DFT results

DFT-PBEsol run on IrNi6Ag [P4/mmm] (remark: doubtful; another spin order may be lower) finished: total magnetic moment per formula unit = 3.09 Bohr magnetons
r²SCAN+rVV10 run on Sc3In2Se4 [P-3m1, trigonal] finished: total spin moment per formula unit = 0.00 μB
DFT-r2SCAN run on SiAs2O4 [P42/m, tetragonal] finished: total magnetic moment = 0.00 μB/formula unit
DFT-r2SCAN run on CuSbS [Pmn21] finished: magnetic moment = 0.00 μB per formula unit
DFT-r2SCAN run on CrSi11O25 [P2] finished: total spin moment per formula unit = 0.00 μB
DFT-r2SCAN run on Cr2RhIr [Pmmm, orthorhombic] finished: total magnetic moment per formula unit = 0.00 Bohr magnetons
r²SCAN+rVV10 run on TlS [Cmce] finished: net moment per formula unit = 0.00 μB
DFT-r2SCAN run on σ-Ta2Al finished: total magnetic moment per formula unit = 0.00 Bohr magnetons
r²SCAN+U+rVV10 run on LiTlMoBr6 [P-3, trigonal] finished: total spin moment = 0.00 μB/formula unit
DFT-r2SCAN run on Si3O4 [P-1, triclinic] finished: total spin moment per formula unit = 0.00 μB
DFT-r2SCAN run on Rb2NiSe3 [P-1] finished: total magnetic moment = 0.00 μB per formula unit
SOGGA run on Mn2CoNi3 [Cmmm, orthorhombic] (remark: another spin order may be lower) finished: total magnetic moment per formula unit = 8.08 Bohr magnetons
DFT-r2SCAN run on Ba5Sr2Au2 [P-3m1, trigonal] finished: magnetic moment per formula unit = 0.00 μB
r²SCAN+rVV10 run on Li2Ag [P6/mmm, hexagonal] finished: magnetic moment = 0.00 μB/formula unit
DFT-r2SCAN run on LaTaTcO6 [C2/m, monoclinic] finished: magnetic moment = 0.00 μB per formula unit
DFT-r2SCAN run on PuBrF [P4/nmm, tetragonal] finished: magnetic moment = 0.00 μB per formula unit